Simulation summary

- Ba2HfTiO6 [Fm-3m]: r2SCAN meta-GGA net magnetic moment 0.00 μB per formula unit
- Fe₃H₂ [P3̄1c]: r2SCAN meta-GGA net magnetic moment 7.92 μB per formula unit
- F₆FeSc [Imma]: r2SCAN+U net magnetic moment 0.00 μB per formula unit
- RbY(SeO3)2 [Pnma]: r2SCAN meta-GGA net magnetic moment 0.00 μB per formula unit
- NiO₄Sr₃ [R3̄c]: HSE06 hybrid DFT (remark: other calculations of this phase find no net moment) net magnetic moment 2.0 μB per formula unit
- BNb₃S [Cmcm]: r2SCAN+rVV10 net magnetic moment 0.00 μB per formula unit
- As₂VZr [P6₃mc]: AM05 (remark: not the ground state) net magnetic moment 1.42 μB per formula unit
- Br₄NaNd [P1̄]: r2SCAN meta-GGA (remark: 4f moments left out) net magnetic moment 0.00 μB per formula unit